Calculated properties

PBEsol gives Mg<sub>3</sub>ZnS<sub>4</sub> in #215 a transverse wave speed c<sub>T</sub> in a polycrystalline solid of 2.866 km s⁻¹ and a θ<sub>D</sub> from the mean sound velocity of 344.0 K.